According to GGA-PBEsol, trigonal Cd<sub>3</sub>ZnS<sub>3</sub>Te in P3m1, #156 has a cell volume of 203.9 Å³ and a number of formula units Z of 1. At the SevenNet-l3i5 (machine-learned potential) level, tetragonal ZrSi<sub>2</sub>Ge<sub>3</sub> in I-4m2, #119 shows a unit-cell volume of 281.8 Å³ and a number of formula units Z of 2. According to r²SCAN+rVV10, monoclinic B<sub>4</sub>C in Cm, #8 has a volume of the conventional unit cell of 216.0 Å³, a number of formula units Z of 6 and a volume per atom of 7.200 Å³. According to GGA-PBEsol, Zn2STe in P3m1 has a cell volume of 280.8 Å³ and a number of formula units Z of 3. At the PBE+D3(BJ) level, MoReS4 in C2/m shows a unit cell volume of 408.4 Å³ and a number of formula units Z of 4. At the r²SCAN+D3(BJ) level, monoclinic ZrTeSeCl<sub>2</sub> in Cm, #8 shows a unit-cell volume (20 atoms) of 537.3 Å³. According to GGA-PBEsol, rhombohedral BeZn<sub>4</sub>SSe<sub>4</sub> in R3m, #160 has a volume of the conventional unit cell (hexagonal axes) of 618.5 Å³ and a number of atoms in the cell of 30. According to GGA-PBEsol, zincblende GaBi in F-43m, #216 has a volume of the conventional unit cell (8 atoms) of 253.6 Å³. According to r²SCAN+D3(BJ)-ATM, trigonal SrLaAg<sub>2</sub>Ga<sub>2</sub> in P-3m1, #164 has a cell volume V of 148.5 Å³, a number of atoms in the cell of 6 and a volume per atom of 24.75 Å³. According to r²SCAN+rVV10, BaZnBi2 in I4/mmm has a unit cell volume (Z = 4) of 506.9 Å³ and a volume per atom of 31.68 Å³. According to PBEsol+D3(BJ), rhombohedral MgCdO<sub>2</sub> in R3m, #160 has a unit cell volume (hexagonal axes) of 163.9 Å³ and a number of atoms in the cell of 12. According to PET-MAD-S 1.6 (machine-learned potential), triclinic LuAgNb<sub>4</sub>O<sub>12</sub> in P-1, #2 has a cell volume V of 311.6 Å³ and a number of formula units Z of 1. At the MACE-MPA-0 (machine-learned potential) level, rhombohedral PdNi<sub>2</sub>Ge<sub>4</sub> in R-3m, #166 shows a unit cell volume (hexagonal axes) of 329.3 Å³, a number of formula units Z of 3 and a volume per atom of 15.68 Å³. According to PET-OMat-S (machine-learned potential), rocksalt MgS has a unit cell volume (Z = 4) of 142.7 Å³. At the r²SCAN level, orthorhombic Tc<sub>4</sub>Os<sub>3</sub>Al in Pmma, #51 shows a volume of the unit cell of 452.5 Å³ and a number of atoms in the cell of 32. At the GGA-PBEsol level, monoclinic AuInBi in C2/m, #12 shows a unit-cell volume of 308.3 Å³ and a number of formula units Z of 4. According to GGA-PBEsol, BaGeBi2 in Cmcm has a cell volume V of 492.4 Å³ and a number of atoms in the cell of 16. At the GGA-PBEsol level, rhombohedral Ba<sub>2</sub>ScBiO<sub>6</sub> in R-3, #148 shows a volume of the unit cell (hexagonal axes) of 435.5 Å³, a number of formula units Z of 3 and a volume per atom of 14.52 Å³. According to r²SCAN, trigonal Yb<sub>2</sub>Ta<sub>7</sub>C<sub>8</sub> in P-3m1, #164 has a cell volume V of 212.8 Å³, a number of formula units Z of 1 and a volume per atom of 12.52 Å³. According to r²SCAN, cubic MgZn<sub>3</sub>Se<sub>4</sub> in P-43m, #215 has a unit-cell volume of 188.9 Å³ and a number of formula units Z of 1. At the rMS-RPBEl level, tetragonal HfZrTi<sub>2</sub>As<sub>2</sub> in I4mm, #107 shows a cell volume V of 209.8 Å³ and a number of atoms in the cell of 12. At the PET-MAD-S 1.6+D3(BJ) (machine-learned potential) level, monoclinic ZrPt<sub>2</sub>S<sub>2</sub>Se<sub>4</sub> in Cm, #8 shows a cell volume of 389.2 Å³, a number of formula units Z of 2 and a volume per atom of 21.62 Å³. At the r²SCAN+D3(BJ) level, ZnSe shows a unit-cell volume of 179.0 Å³, a number of atoms in the cell of 8 and a volume per atom of 22.38 Å³. According to r²SCAN, cubic Mn<sub>3</sub>Sn in Pm-3m, #221 has a cell volume of 67.84 Å³ and a number of atoms in the cell of 4. At the MACE-MPA-0 (machine-learned potential) level, WRu3 in Pm-3m shows a unit cell volume (Z = 1) of 58.33 Å³. At the r²SCAN level, Na2MgHgF6 in R3 shows a volume of the unit cell (hexagonal axes, 60 atoms) of 804.7 Å³. According to r²SCAN+SOC, wurtzite CdS has a volume of the conventional unit cell (4 atoms) of 101.5 Å³. At the PET-OMat-S (machine-learned potential) level, InGaSbAs in Pmm2 shows a unit cell volume of 119.5 Å³, a number of atoms in the cell of 4 and a volume per atom of 29.86 Å³. At the r²SCAN+rVV10 level, tetragonal Ba<sub>2</sub>HgAs<sub>2</sub> in I4/mmm, #139 shows a volume of the conventional unit cell of 371.3 Å³ and a number of formula units Z of 2. At the PW91 level, wurtzite AlN in P63mc shows a unit cell volume of 42.69 Å³ and a number of formula units Z of 2. According to optB88-vdW, rhombohedral RbScS<sub>2</sub> in R-3m, #166 has a unit-cell volume (hexagonal axes) of 291.9 Å³ and a number of atoms in the cell of 12. According to SOGGA, tetragonal LiAg<sub>2</sub>PSe<sub>4</sub> in I-4, #82 has a unit cell volume of 370.0 Å³, a number of atoms in the cell of 16 and a volume per atom of 23.13 Å³.